{"formula": "In3P2As", "sg": "P3m1", "xc": "GGA-PBEsol", "min. optical phonon freq. at Γ (imag. as negative) [cm-1]": 42.97, "linear CTE α_avg (300 K) [10⁻⁶/K]": 4.416, "linear thermal expansion coefficient perpendicular to the c axis at 300 K [10⁻⁶/K]": 4.293, "linear thermal expansivity along c at 300 K [10⁻⁶/K]": 4.661, "Grüneisen constant γ at 300 K": 0.571, "C_P(T = 300 K) [J/(mol K)]": 138.54}
{"formula": "Gd2MgFeO6", "sg": "R-3", "xc": "PBEsol, harmonic", "PBEsol vibrational entropy S_vib at 298 K [J/(mol K)]": 212, "PBEsol frequency of the softest cell-doubling mode (negative values denote imaginary modes) [cm-1]": 51, "highest Γ-point phonon frequency without LO-TO splitting (PBEsol) [cm-1]": 713, "average phonon frequency (PBEsol) [cm-1]": 341, "zero-point vibrational energy calculated with PBEsol [meV per atom]": 63.4, "ω_upper/ω_lower for the first phonon band gap (PBEsol, 1 if none)": 1.13}
{"formula": "B1 potassium iodide (KI)", "xc": "LDA", "linear CTE α_avg (300 K) [10⁻⁶/K]": 33.27, "Grüneisen constant γ at 300 K": 1.565, "C_P(T = 300 K) [J/(mol K)]": 51.40, "third-law entropy at 298.15 K [J/(mol K)]": 101.74, "experimental value": "linear thermal expansion coefficient = 42.6 10⁻⁶/K (313 K), Grüneisen parameter = 1.41, heat capacity = 52.9 J/(mol K) (298 K), standard entropy = 106.32 J/(mol K) (298.15 K)"}
{"formula": "K2NaSb", "sg": "Cmcm", "case": "element: Na", "xc": "PBEsol, harmonic, at constant volume", "PBEsol harmonic phonon heat capacity C_V at 298 K [J/(mol K)]": 97.6}
{"formula": "ordered Si0.5Ge0.5", "sg": "Imm2", "xc": "PET-OMAD-S (machine-learned potential)", "min. optical phonon freq. at Γ (imag. as negative) [cm-1]": 94.94, "linear CTE α_avg (300 K) [10⁻⁶/K]": 4.578, "Grüneisen constant γ at 300 K": 0.602, "C_P(T = 300 K) [J/(mol K)]": 21.78, "third-law entropy at 298.15 K [J/(mol K)]": 27.08}
{"formula": "InBP2", "sg": "R3m", "xc": "GGA-PBEsol", "third-law entropy at 298.15 K [J/(mol K)]": 92.84}
{"formula": "LiAlSi", "sg": "F-43m", "xc": "GGA-PBEsol", "min. optical phonon freq. at Γ (imag. as negative) [cm-1]": 348.1, "linear CTE α_avg (300 K) [10⁻⁶/K]": 11.58, "Grüneisen constant γ at 300 K": 1.125, "C_P(T = 300 K) [J/(mol K)]": 63.78, "third-law entropy at 298.15 K [J/(mol K)]": 60.72}
{"formula": "BaCd2Sb2", "sg": "P-3m1", "case": "element: Ba", "xc": "PBEsol, harmonic", "ω_upper/ω_lower for the first phonon band gap (PBEsol, 1 if none)": 1, "zero-point vibrational energy calculated with PBEsol [meV per atom]": 17.1, "PBEsol vibrational entropy S_vib at 298 K [J/(mol K)]": 239.0, "average Ba vibrational frequency (PBEsol) [cm-1]": 80, "mean force constant of Ba (PBEsol) [N/m]": 57, "one-dimensional root mean square displacement of barium atoms at 0 K (PBEsol) [Å]": 0.0419}